PBEsol gives CrMo7N8 (No. 25) a volume of the conventional unit cell of 153.4 Å³, a number of formula units Z of 1 and a volume per atom of 9.588 Å³.